Compound & Space group & Functional & DOS(E$_F$) [per eV per atom] \\
\hline
rhombohedral In$_3$Ga$_8$Sn & R3m & r2SCAN meta-GGA & 0.45 \\